With HSE06 + SOC, we obtain for holes in the valence band of monoclinic Bi$_{2}$ZnTiO$_{6}$ (bismuth zinc titanate) [#8] a (S²σ/τ)_max at room temperature of 6.1 ×10¹⁰ W/(m K² s), a (S²σ/τ)_max at T = 600 K of 12 ×10¹⁰ W/(m K² s) and a (S²σ/τ)_max at T = 900 K of 17 ×10¹⁰ W/(m K² s).